At the r2SCAN level, Ti5Mn4Ag (space group P4/mmm) shows an absorptive part ε<sub>2</sub> of the interband dielectric function averaged from 800 to 2500 nm of 41.